rhodium(III) oxide hydroxide (RhO2H) (space group P2_12_12_1, No. 19)
functional: r2SCAN meta-GGA
unit-cell volume: 130.9 Å³
number of atoms in the cell: 16

MgCrB3O7 (space group Cmme)
functional: PBE+U
unit-cell volume (48 atoms): 417.1 Å³
volume per atom: 8.690 Å³

Sr4Zn3HgAs4 (space group P1, No. 1)
functional: HSE06 hybrid DFT
unit-cell volume: 316.2 Å³
number of formula units Z: 1
volume per atom: 26.35 Å³

ordered In0.2Al0.8Sb (space group R3m, No. 160)
functional: GGA-PBEsol
unit-cell volume (hexagonal axes, 30 atoms): 910.0 Å³

Y3C4I2 (space group C2/m)
functional: rev-vdW-DF2
unit-cell volume: 373.7 Å³
number of atoms in the cell: 18
volume per atom: 20.76 Å³

CsCu2I3 (space group Cmcm, No. 63)
functional: rVV10
unit-cell volume: 838.6 Å³
number of atoms in the cell: 24

Tb2V2Hg (space group P2/m)
functional: GGA-PBE
unit-cell volume: 112.7 Å³
number of atoms in the cell: 5
volume per atom: 22.53 Å³

GdSc23Te12S24 (space group Pmm2, No. 25)
functional: r2SCAN+rVV10
unit-cell volume (Z = 1): 1503 Å³
volume per atom: 25.05 Å³

antiperovskite Sc3AlC (space group Pm-3m, No. 221)
functional: DFT-LDA
unit-cell volume: 87.02 Å³
number of formula units Z: 1

C18H8N4O2 (space group C2/m, No. 12)
functional: r2SCAN+D3(BJ)
unit-cell volume: 612.2 Å³
number of atoms in the cell: 64
volume per atom: 9.565 Å³

TlGdSe2 (space group Fd-3m)
functional: r2SCAN meta-GGA
unit-cell volume (Z = 16): 1893 Å³

Ir2Bi5O12 (space group C2/m, No. 12)
functional: MACE-MPA-0 (machine-learned potential)
unit-cell volume (38 atoms): 569.2 Å³
volume per atom: 14.98 Å³

Rh2Cu3 (space group I4/mmm, No. 139)
functional: PET-OMat-S (machine-learned potential)
unit-cell volume (10 atoms): 128.6 Å³

Y2Sn2Se5 (space group P-3m1)
functional: r2SCAN+rVV10
unit-cell volume: 251.5 Å³
number of formula units Z: 1
volume per atom: 27.94 Å³

LiNiPO4 (space group Pnma)
functional: revPBE+D3
remark: D3 may have made this false
unit-cell volume: 274.7 Å³
number of formula units Z: 4

wurtzite-kesterite CZSiS
functional: r2SCAN meta-GGA
unit-cell volume: 286.9 Å³
number of atoms in the cell: 16

chalcopyrite CuInS2 (space group I-42d)
functional: r2SCAN meta-GGA
unit-cell volume: 338.9 Å³
number of formula units Z: 4

alpha-thorium
functional: GGA-PBEsol
unit-cell volume: 121.9 Å³
number of atoms in the cell: 4

Zr2Ni2Rh4B (space group I4/mmm)
functional: r2SCAN meta-GGA
unit-cell volume: 245.0 Å³
number of formula units Z: 2

TiPdZnAl (space group F-43m, No. 216)
functional: r2SCAN meta-GGA
unit-cell volume: 237.3 Å³
number of formula units Z: 4
volume per atom: 14.83 Å³

CoPtBe2 (space group Fm-3m, No. 225)
functional: r2SCAN meta-GGA
unit-cell volume (Z = 4): 160.8 Å³
volume per atom: 10.05 Å³

NbAs2 (space group C2/m)
functional: PET-OMat-S (machine-learned potential)
unit-cell volume (Z = 4): 223.0 Å³
volume per atom: 18.58 Å³

MnWSiS6 (space group P-1)
functional: r2SCAN+rVV10
unit-cell volume (Z = 4): 789.1 Å³

Pb2FeO3 (space group Immm, No. 71)
functional: MACE-MPA-0 (machine-learned potential)
unit-cell volume: 195.0 Å³
number of formula units Z: 2